Computed values

monoclinic Al₃V₈ (C2/m)
functional: r2SCAN
formation energy: -0.18 eV/atom